Calculated properties

* VTaGeC in P-3m1, No. 164: r2SCAN magnetic moment 0.00 μB per formula unit
* TbAsS in Pnma, No. 62: PBE (remark: 4f moments left out) magnetic moment 0.00 μB per formula unit